Simulation summary

* F-43m NbRuSb(100)/F-43m InP(100) interface, fit 2: r²SCAN+rVV10 with HSE06 band edges valence band offset (NbRuSb relative to InP) 0.363 eV, conduction band offset (NbRuSb relative to InP) -0.0259 eV
* Hf6GaSn2 in #189: r2SCAN meta-GGA elastic tensor component C11 227 GPa, elastic tensor component C12 80.0 GPa, elastic tensor component C13 88.7 GPa, elastic tensor component C33 164 GPa, elastic tensor component C44 84.3 GPa
* delafossite CuCoO2 in R-3m: r²SCAN+U hole effective mass in the ab plane 2.6 mₑ, m_h* (∥ c) 33 mₑ
* (10-10)-oriented Fe2Co2PtNi surface in #164, film thickness 14.0 Å: HISS work function Φ 4.1 eV
* Hf2RuRh in #51: r2SCAN meta-GGA ε_1 at 633 nm 1.8, imaginary permittivity ε″ at 633 nm 14
* Zr2AlN in #166: r²SCAN+rVV10 DOS near E_F (about ±0.2 eV) 0.356 states/eV per atom, Fermi-surface average of v_F 5.004 10⁵ m/s
* TiPN3 in P-1: r2SCAN meta-GGA B_0 233 GPa
* Sr2RhZn3Sn4 in #115: r2SCAN meta-GGA V/N 24 A^3/atom
* tantalum(III) nitride in #109, hole-type charge carriers: HSE06 with spin–orbit coupling maximum PF/τ at room temperature with a Seebeck coefficient of at least 100 μV/K in magnitude 3.4 ×10¹⁰ W/(m K² s), maximum PF/τ at 600 K with a Seebeck coefficient of at least 100 μV/K in magnitude 9.8 ×10¹⁰ W/(m K² s), maximum PF/τ at 900 K with a Seebeck coefficient of at least 100 μV/K in magnitude 26 ×10¹⁰ W/(m K² s)
* TlRuF6 in #166: r2SCAN meta-GGA V/N 16 A^3/atom
* CaRh2Ga2B in P4/mmm: r2SCAN meta-GGA R(450 nm) 43 %, R(550 nm) 38 %, R(633 nm) 43 %, R(650 nm) 46 %
* Y3BiO7 in #2, free carriers (electrons): r²SCAN with spin–orbit coupling maximum power factor per unit relaxation time (PF/τ) at room temperature 3.4 ×10¹⁰ W/(m K² s), maximum power factor per unit relaxation time (PF/τ) at 600 K 8.1 ×10¹⁰ W/(m K² s), maximum power factor per unit relaxation time (PF/τ) at 900 K 11 ×10¹⁰ W/(m K² s)
* Mn5Fe4O12 in P-1: r²SCAN+U total magnetic moment per atom 0.1 μ_B/atom
* BaAs in #189: r²SCAN+rVV10 and r²SCAN k²_max (thickness-shear mode) 0.4 %, maximum clamped-film piezoelectric constant e_31,f 0.11 C/m², highest piezoelectric harvester figure of merit 0.14 GPa
* PdC4N2H6Br2 in P21/c: r²SCAN+rVV10 shifted to the HSE06 gap static refractive index n(0) 1.81, ε_∞ 3.29, refractive index at 589 nm 1.87, zero-frequency electronic birefringence Δn(0) 0.154, refractive-index anisotropy at 589 nm 0.164, V-number 20
* Sr2AuIn7 in #99: r2SCAN meta-GGA calculated SOC-corrected band gap 0.00 eV